DFT results

formula & space group & method & result \\
\hline
Ga2Cu3Ti4 & C2/m & r2SCAN & energy above hull 49 meV/atom; cohesive energy 4.30 eV/atom; states at Fermi level 0.42 per eV per atom; unenhanced Sommerfeld coefficient 8.82 mJ/(mol K²); density 6.62 g/cm³ \\
barium lithium fluoride (LiBaF3) & Pm-3m & r2SCAN & isochoric heat capacity (50 K) 21.5 J/(mol K); isochoric heat capacity (100 K) 56.0 J/(mol K); isochoric heat capacity (200 K) 95.0 J/(mol K); isochoric heat capacity (298 K) 109.0 J/(mol K); isochoric heat capacity (600 K) 120.5 J/(mol K); isochoric heat capacity (1000 K) 123.0 J/(mol K) \\